First-principles data

| compound | symmetry | theory | result |
|---|---|---|---|
| ScGaN<sub>2</sub> | R-3m | PET-OMAD-S (machine-learned potential) | unit cell volume (hexagonal axes) 123.3 Å³; number of formula units Z 3 |
| Mg<sub>6</sub>PtIn | R-3m | r2SCAN meta-GGA | conventional cell volume (hexagonal axes) 465.8 Å³; number of atoms in the cell 24 |
| Cu<sub>4</sub>VO<sub>4</sub> | I-4m2 | r²SCAN+U | unit cell volume 271.4 Å³; number of formula units Z 2 |
| ordered BaTi<sub>0.5</sub>Zr<sub>0.5</sub>O<sub>3</sub> | Fm-3m | DFT (PBEsol) | volume of the unit cell 544.6 Å³; number of atoms in the cell 40 |
| CuTi2Sb3 | P-4m2 | PET-OMAD-S (machine-learned potential) | unit cell volume (6 atoms) 114.9 Å³ |
| AuBe | Pm-3m | DFT (PBE) | unit cell volume (Z = 1) 25.98 Å³ |
| NaCaScF<sub>6</sub> | P3 | r2SCAN meta-GGA | cell volume 100.8 Å³; number of atoms in the cell 9 |
| CsInSn2S6 | P-31m | DFT (PBE) | volume of the conventional unit cell 317.7 Å³; number of formula units Z 1 |
| lonsdaleite (C) | - | LCBOP (force field) | cell volume V (4 atoms) 22.69 Å³ |
| LiMgPdSn-type TiFeCoAl | - | AM05 | volume of the conventional unit cell (16 atoms) 188.2 Å³; volume per atom 11.76 Å³ |
| Ba<sub>3</sub>Si<sub>3</sub>F<sub>2</sub> | Cmcm | r2SCAN meta-GGA | unit cell volume 841.0 Å³; number of formula units Z 4 |
| LiZr<sub>2</sub>N<sub>3</sub> | Immm | r2SCAN meta-GGA | cell volume (Z = 2) 140.5 Å³ |
| Dy<sub>3</sub>Ag<sub>6</sub>Sn<sub>5</sub> | Immm | r²SCAN+rVV10 | cell volume V 612.9 Å³; number of atoms in the cell 28 |
| ordered Zn<sub>0.4</sub>Cd<sub>0.6</sub>S<sub>0.6</sub>Se<sub>0.4</sub> | Cm | DFT (PBE) | cell volume 498.2 Å³; number of atoms in the cell 20 |
| YGa<sub>3</sub> | Pm-3m | r2SCAN meta-GGA | volume of the unit cell (Z = 1) 76.48 Å³ |
| Si<sub>3</sub>P<sub>4</sub> | Fd-3m | MACE-MPA-0 (machine-learned potential) | volume of the conventional unit cell (Z = 8) 966.7 Å³; volume per atom 17.26 Å³ |
| Ta3Ir2In3 | P-62m | DFT (PBEsol) | volume of the unit cell 143.6 Å³; number of formula units Z 1 |
| Mn6YGe6 | Immm | r2SCAN meta-GGA | conventional cell volume 379.9 Å³; number of formula units Z 2 |
| CuAg | P2<sub>1</sub>/m | r2SCAN meta-GGA | unit cell volume 57.70 Å³; number of formula units Z 2 |
| Ca3Co2O7 | Cmc21 | r²SCAN+U | unit cell volume (48 atoms) 521.8 Å³ |
| cubic BaSnO<sub>3</sub> | Pm-3m | DFT (PBE) | unit cell volume (5 atoms) 72.82 Å³ |
| TaNb<sub>5</sub>N<sub>6</sub> | R32 | SevenNet-l3i5 (machine-learned potential) | unit cell volume (hexagonal axes, 36 atoms) 398.9 Å³ |
| C15 CaIr<sub>2</sub> | - | MACE-MPA-0 (machine-learned potential) | volume of the conventional unit cell 436.1 Å³; number of atoms in the cell 24 |
| TaReMoP<sub>3</sub> | P-6 | r2SCAN meta-GGA | cell volume V 87.96 Å³; number of atoms in the cell 6 |